formula & space group & theory & nearest neighbours (H–O) [Å] & nearest neighbours (H–C) [Å] & nearest neighbours (N–C) [Å] & nearest neighbours (H–Cl) [Å] & nearest neighbours (Mn–O) [Å] \\
\hline
triclinic C12H44Cl2MnN8O10 & P-1 & r²SCAN+U+rVV10 & 0.97 & 1.09 & 1.47 & 2.15 & 2.15 \\